Simulation summary

| Compound | Symmetry | Theory | Remark | Result |
|---|---|---|---|---|
| BaTa₈O₁₂ (barium tantalum oxide) | R3̄, no. 148 | DFT-r2SCAN | - | conventional cell volume (hexagonal axes, 63 atoms) 793.2 Å³ |
| LaMnO₆Sb | P312, no. 149 | DFT-r2SCAN | - | conventional cell volume (Z = 1) 118.8 Å³; volume per atom 13.20 Å³ |
| Hf₂IrCu intermetallic | Fm3̄m, no. 225 | DFT-r2SCAN | - | conventional cell volume 274.2 Å³; number of atoms in the cell 16 |
| aluminum orthovanadate (AlVO₄) | F4̄3m, no. 216 | PBEsol+U | - | conventional cell volume (Z = 4) 506.4 Å³; volume per atom 21.10 Å³ |
| InAlGa2Sb3As | Pm | DFT-r2SCAN | - | conventional cell volume 232.1 Å³; number of formula units Z 1 |
| CrTiO3 | R32 | r2SCAN+rVV10 | - | conventional cell volume (hexagonal axes) 298.2 Å³; number of formula units Z 6 |
| tungsten semicarbide (W₂C) | Pbcn, no. 60 | DFT-r2SCAN | - | conventional cell volume (12 atoms) 149.9 Å³; volume per atom 12.49 Å³ |
| Au2BiScO4 | P-3m1 | DFT-r2SCAN | - | conventional cell volume 127.7 Å³; number of formula units Z 1 |
| PbHgS₂ (lead mercury sulfide) | Amm2, no. 38 | r2SCAN+rVV10+SOC | - | conventional cell volume (8 atoms) 193.1 Å³; volume per atom 24.14 Å³ |
| TlKHgTe | F-43m | AM05 | - | conventional cell volume (16 atoms) 510.8 Å³ |
| ordered Si₀.₅Ge₀.₅ | R3̄m, no. 166 | DFT-PBE | - | conventional cell volume (hexagonal axes, 12 atoms) 263.7 Å³; volume per atom 21.98 Å³ |
| SrK₂O₂ (strontium potassium oxide) | C2/m, no. 12 | rVV10 | - | conventional cell volume 229.2 Å³; number of formula units Z 2; volume per atom 22.92 Å³ |
| O₈PbSi₃ | P2/m, no. 10 | DFT-PBEsol | - | conventional cell volume 111.0 Å³; number of formula units Z 1 |
| BaSr₂PdO₅ (barium strontium palladium oxide) | Immm, no. 71 | DFT-r2SCAN | - | conventional cell volume 274.7 Å³; number of atoms in the cell 18; volume per atom 15.26 Å³ |
| LaCu3Ta2Tc2O12 | Pn-3 | r2SCAN+U | - | conventional cell volume 451.2 Å³; number of atoms in the cell 40 |
| Cs2LiVO4 | Cmc21 | DFT-r2SCAN | - | conventional cell volume 605.1 Å³; number of formula units Z 4 |
| NaLiFe₂O₄ (sodium lithium iron oxide) | P2/m, no. 10 | DFT-PBE | - | conventional cell volume (8 atoms) 76.50 Å³; volume per atom 9.563 Å³ |
| Sc₄Ni₃In intermetallic | R3̄m, no. 166 | DFT-PBEsol | - | conventional cell volume (hexagonal axes) 404.1 Å³; number of atoms in the cell 24 |
| trigonal barium silicide | P3̄m1, no. 164 | DFT-r2SCAN | - | conventional cell volume (3 atoms) 76.56 Å³ |
| ordered Ag₂Al₀.₅Ga₀.₅ | Pm, no. 6 | PET-MAD-S 1.6 (machine-learned potential) | - | conventional cell volume (6 atoms) 100.5 Å³ |
| RuSeTeTi₆ | P6̄, no. 174 | r2SCAN-L | - | conventional cell volume 153.2 Å³; number of atoms in the cell 9; volume per atom 17.02 Å³ |
| Na₂Br₃ (sodium bromide) | R3̄c, no. 167 | PET-OMat-S (machine-learned potential) | doubtful: it relaxed to a cell whose proportions differ from the given one's by over 8% | conventional cell volume (hexagonal axes, Z = 6) 929.2 Å³ |
| BiK₄Na₂P | P6̄m2, no. 187 | DFT-HSE06 | - | conventional cell volume 280.6 Å³; number of atoms in the cell 8 |
| Ga₂MgSe₃Te | P1, no. 1 | SCAN+rVV10 | - | conventional cell volume (Z = 1) 187.5 Å³ |
| germanium(IV) sulfide-II | - | r2SCAN+D3(BJ) | - | conventional cell volume 279.0 Å³; number of formula units Z 4; volume per atom 23.25 Å³ |
| barium diazenide (BaN₂) | C2/c, no. 15 | r2SCAN+SOC | - | conventional cell volume 221.5 Å³; number of atoms in the cell 12 |
| TiSiC2 | P-4m2 | DFT (LDA) | - | conventional cell volume 90.73 Å³; number of atoms in the cell 8 |
| NiAuSn2 | Pmmn | SevenNet-l3i5 (machine-learned potential) | - | conventional cell volume (Z = 2) 165.8 Å³ |
| CsPd₅BiS₂ (cesium palladium bismuth sulfide) | P4/mmm, no. 123 | r2SCAN+rVV10 | - | conventional cell volume (9 atoms) 182.2 Å³ |
| AlCrN₄O₂P₂ | Cm, no. 8 | DFT-r2SCAN | - | conventional cell volume (Z = 2) 181.6 Å³ |
| Ca₃Ir₂Zn₃ intermetallic | Pnma, no. 62 | DFT-r2SCAN | - | conventional cell volume 678.7 Å³; number of formula units Z 4 |
| BiCsS₄Si | P2₁/c, no. 14 | r2SCAN+rVV10 | - | conventional cell volume (28 atoms) 781.2 Å³; volume per atom 27.90 Å³ |